CdS(110) (F-43m) covered by Ba3MgNb2O9(11-20) (P-3m1)
functional: r2SCAN+rVV10
separation work: 0.907 J/m2
closest atomic contact across the interface: 2.23 Å
interface dipole: -1.01 eV

AlGaN2(100) (Pmc21) [wurtzite (11-20)] covered by Bi4Se3(0001) (R-3m)
functional: r2SCAN+rVV10
remark: this method failed a lab check: work of separation
separation work: 0.55 J/m2

CaS(100) (Fm-3m) covered by La2Si2O7(001) (P21/c)
functional: r2SCAN+rVV10
separation work: 0.659 J/m2
closest atomic contact across the interface: 2.33 Å

I23 Bi12SiO20(100) on C2/c Nb2O5(111)
functional: r2SCAN+rVV10
separation work: 1.17 J/m2
closest atomic contact across the interface: 1.89 Å

P4mm BaTiO3(110) on I41/amd NbBO4(100)
functional: r2SCAN+rVV10
separation work: 1.87 J/m2
closest atomic contact across the interface: 2.01 Å
interface dipole: -2.15 eV

La2O3(0001) (P-3m1) covered by Ta(100) (Im-3m)
functional: r2SCAN+rVV10
remark: this method failed a lab check: work of separation
separation work: 2.04 J/m2

Cs2Se3(110) (Cmc21) covered by Ba2ZrS4(110) (I4/mmm)
functional: r2SCAN+rVV10
separation work: 0.369 J/m2
closest atomic contact across the interface: 2.97 Å
interface dipole: 0.953 eV

TiGe2(010) (Fddd) covered by TmIn3(110) (Pm-3m)
functional: r2SCAN+rVV10
separation work: 1.85 J/m2
closest atomic contact across the interface: 2.76 Å
V_CPD: -1.17 eV

WS2(0001) (P63/mmc) covered by GeO2(110) (P42/mnm)
functional: r2SCAN+rVV10
separation work: 0.34 J/m2
closest atomic contact across the interface: 2.98 Å
interface dipole: 0.05 eV

CaMg2As2(0001) (P-3m1) covered by Ti2AlN(0001) (P63/mmc)
functional: r2SCAN+rVV10
remark: this method failed a lab check: work of separation
separation work: 1.98 J/m2

In4Sn3O12(01-1) (P-1) covered by TiO2(110) (P42/mnm)
functional: r2SCAN+rVV10
separation work: 1.28 J/m2
closest atomic contact across the interface: 1.88 Å
interface dipole: 0.07 eV

YCu5(0001) (P6/mmm) covered by Pt(111) (Fm-3m)
functional: r2SCAN+rVV10
separation work: 4.96 J/m2
closest atomic contact across the interface: 2.60 Å
V_CPD: 1.61 eV

Pa-3 PdAs2(100) on P4mm BaTiO3(210)
functional: r2SCAN+rVV10
remark: this method failed a lab check: work of separation
separation work: 0.995 J/m2

ScTaO4(010) (P2/c) covered by C(0001) (P63/mmc)
functional: r2SCAN+rVV10
remark: this method failed a lab check: work of separation
separation work: 0.346 J/m2

ZnS(110) (F-43m) covered by PtSn2(110) (Fm-3m)
functional: r2SCAN+rVV10
remark: this method failed a lab check: work of separation
separation work: 0.50 J/m2

MnPS3(001) (C2/m) covered by LaYO3(110) (Pnma)
functional: r2SCAN+rVV10
separation work: 0.321 J/m2
closest atomic contact across the interface: 3.26 Å
interface dipole: -0.301 eV

CdS(11-20) (P63mc) covered by Co2AlSi2(11-20) (P-3m1)
functional: r2SCAN+rVV10
remark: this method failed a lab check: work of separation
separation work: 1.21 J/m2

ZrSe3(001) (P21/m) covered by MoO2(10-1) (P21/c)
functional: r2SCAN+rVV10
remark: this method failed a lab check: work of separation
separation work: 0.241 J/m2

Ag(111) on Nb2C(0001) (anti-CdI2 structure)
functional: r2SCAN+rVV10
ideal work of separation (W_sep): 3.15 J/m2
work of adhesion (limited to the metal's work of cohesion): 2.48 J/m2
contact angle: 0 °
interfacial distance: 2.50 Å

MoO2(001) (P42/mnm) covered by TaAs(001) (I41md)
functional: r2SCAN+rVV10
separation work: 2.41 J/m2
closest atomic contact across the interface: 2.27 Å
V_CPD: 0.07 eV

P63/mmc La(0001) on R-3m PdCoO2(0001)
functional: r2SCAN+rVV10
separation work: 5.48 J/m2
closest atomic contact across the interface: 2.25 Å
V_CPD: -4.51 eV

Fm-3m HoN(100) on Fm-3m Cs2PtCl6(110)
functional: r2SCAN+rVV10
separation work: 0.458 J/m2
closest atomic contact across the interface: 2.92 Å
interface dipole: -1.42 eV

K2PdCl4(100) (P4/mmm) covered by Ba2ZrO4(110) (I4/mmm)
functional: r2SCAN+rVV10
separation work: 0.405 J/m2
closest atomic contact across the interface: 2.57 Å
interface dipole: 2.16 eV

MgPd(100) (Pm-3m) covered by TiN(100) (Fm-3m), lattice match 3
functional: r2SCAN+rVV10
separation work: 1.88 J/m2
closest atomic contact across the interface: 2.20 Å
V_CPD: -1.73 eV

CdZnTe2(100) (P-4m2) [zincblende (110)] covered by KLaO2(10-14) (R-3m)
functional: r2SCAN+rVV10
separation work: 0.44 J/m2
closest atomic contact across the interface: 2.14 Å
interface dipole: -1.50 eV

GeO2(10-10) (P3121) covered by V3B2(100) (P4/mbm)
functional: r2SCAN+rVV10
remark: this method failed a lab check: work of separation
separation work: 4.00 J/m2

P-3m1 Sb2Te(0001) on Pbam Ca2SnO4(010)
functional: r2SCAN+rVV10
remark: this method failed a lab check: work of separation
separation work: 0.525 J/m2

SrH2(001) (Pnma) covered by ZnS(10-10) (P63mc) [4H polytype]
functional: r2SCAN+rVV10
separation work: 1.13 J/m2
closest atomic contact across the interface: 1.66 Å
interface dipole: 2.60 eV

Fm-3m Pt(100) on Im-3m Cr(100), fit 3
functional: r2SCAN+rVV10
separation work: 4.38 J/m2
closest atomic contact across the interface: 2.41 Å
V_CPD: 1.99 eV

CdTe(110) (F-43m) covered by Mo(110) (Im-3m)
functional: r2SCAN+rVV10
remark: this method failed a lab check: work of separation
separation work: 1.77 J/m2

InF3(01-12) (R-3c) covered by MoS2(0001) (R3m)
functional: r2SCAN+rVV10
separation work: 0.30 J/m2
closest atomic contact across the interface: 2.89 Å
interface dipole: -0.25 eV

AlInP2(100) (P-4m2) [zincblende (110)] covered by BN(110) (F-43m)
functional: r2SCAN+rVV10
separation work: 0.27 J/m2
closest atomic contact across the interface: 3.07 Å
interface dipole: -0.14 eV